r2SCAN with independent particles and HSE06's gap, at 589 nm gives CdGeO₃ ilmenite (R3̄, no. 148) a birefringence at 589 nm (if below the direct band gap) of 0.019 and a refractive index n at 589 nm (below the direct band gap) of 2.01.
r2SCAN+rVV10 predicts that orthorhombic RuLi₂ (Ibam, no. 72) has a calculated density of 3.48 g/cm³, a cohesive energy (E_coh) of 3.03 eV per atom and a density of states at the Fermi level of 0.603 per eV per atom.
DFT (PBEsol) gives tetragonal GaCaN (P4/nmm, no. 129) a (ρλ)_c of 72.29 10⁻¹⁶ Ω m².
In experiments on RbF (Fm-3m), the band gap is 10.0 eV (cubic NaCl). HSE06 hybrid DFT gives rock-salt RbF a calculated Eg (direct) of 7.92 eV.